Simulation summary

With the learned potential PET-OMat, at its own relaxed structure and not DFT's, we obtain for Ca2NiC [Immm, orthorhombic] a volume after relaxation with a machine learning potential of 23.05 Å³ per atom, a ML-potential energy of formation for structures optimised with the same potential of -0.069 eV/atom and a MLIP energy above competing phases (MLIP-relaxed structures) of 87 meV per atom.
With PBEsol, we obtain for a sheet of Hf2ZrTiS8 an IP of 6.16 eV.